Calculated properties

Within DFT (r2SCAN), amorphous Al76Si14Sr10 oxide (remark: a learned potential made the glass) is found to have an ε_s of 8.123.
Ti2WFe (space group P4/mmm, #123) was studied in DFT (r2SCAN), where its R(450 nm) equals 51 %, its R(550 nm) equals 51 %, its R(633 nm) equals 54 % and its R(650 nm) equals 55 %.
Within hybrid DFT (HSE06), InSbS3Se (space group P1, #1) is found to have a ΔH_f of -0.3 eV per atom.
Within DFT (r2SCAN), EuZn2As2 (space group P-3m1, #164) is found to have a density of states at the Fermi level of 0.095 per eV per atom.